According to PBE, Sn5GeSi2 (Cm) has a unit cell volume of 488.2 Å³ and a number of atoms in the cell of 16. According to SevenNet-l3i5 (machine-learned potential), Sn2Te5 (C2/m, #12) has a unit cell volume (Z = 2) of 487.7 Å³. According to HSE06, BaLu2O5Zn (Pnma, #62) has a conventional cell volume of 480.2 Å³ and a number of formula units Z of 4. At the HSE06+D3 level, Sb2OS2 (antimony oxysulfide) (P4/nmm, #129) shows a unit cell volume (Z = 2) of 190.5 Å³. According to PBEsol, AlMg2O8Sc3 (R-3m, #166) has a unit-cell volume (hexagonal axes) of 473.3 Å³, a number of atoms in the cell of 42 and a volume per atom of 11.27 Å³. At the r²SCAN+rVV10 level, AuK2P (Cmcm, #63) shows a volume of the unit cell of 435.7 Å³ and a number of atoms in the cell of 16. At the r²SCAN level, AgHg2AlS4 (I-4) shows a cell volume (16 atoms) of 376.3 Å³. At the MACE-MPA-0 (machine-learned potential) level, Ba3Hf2S7SeSr (P1, #1) shows a unit cell volume of 439.1 Å³ and a number of atoms in the cell of 14.